| formula | symmetry | functional | quasi-harmonic atomic volume at 300 K (HSE06) [Å3/atom] | fraction of the positive contribution to thermal expansion canceled by modes with negative Grüneisen parameters at 300 K (HSE06) [%] |
|---|---|---|---|---|
| ZnAl2GeN4 | I-42m | first-order quasi-harmonic phonons in HSE06 (with r²SCAN's k-mesh correction) | 10.94 | 2 |